Calculated properties

We ran vdW-DF2 on wurtzite InN (space group P63mc) and found that its longitudinal elastic wave velocity is 5.20 km/s, its transverse sound speed cT is 2.85 km/s and its θ_Debye is 367 K. As measured, it has a Debye temperature of 674 K (300 K).
When hexagonal Na3Sr3P2Sb (space group P-62m) is calculated with mBEEF, the orientationally averaged effective hole mass (harmonic average) is 0.470 m₀.